| crystal | space group | theory | formation enthalpy [eV atom⁻¹] | experiment |
|---|---|---|---|---|
| CdCl2-type NiI2 | - | PBE+U | -0.2 | formation enthalpy -86 kJ/mol (298 K) |
| InK2H5 | P4/mmm | vdW-DF3-opt1 | -0.1 | - |
| Zn2Rh4Sr3 | C2/m | r²SCAN | -0.4 | - |
| Pt4MoV | Pmmm | r²SCAN | -0.5 | - |